Computed values

## CuSn2 (Fm-3m)
r2SCAN results
ρ: 7.53 g/cm3
energy above the lowest-energy combination of other phases: 89 meV atom⁻¹
cohesive energy (E_coh): 3.35 eV per atom
N(E_F): 0.36 per eV per atom